spinel Ga₂O₄Zn (carriers: electrons) was studied in a thermal average over PBEsol's bands (fitted to HSE06's), where its electron conductivity effective mass (HSE06) equals 0.285 m0.